[DFT-r2SCAN] rhombohedral TiRb2TeO6 (space group R3): electron polaron level below the CBM = 1.18 eV, energy gain on self-trapping of an excess electron = 0.22 eV, small electron polaron binding energy on a metal or metalloid site = 0.22 eV
[DFT-r2SCAN] monoclinic W2BaTeO9 (space group P21): electron polaron level below the CBM = 1.51 eV, energy gain on self-trapping of an excess electron = 0.67 eV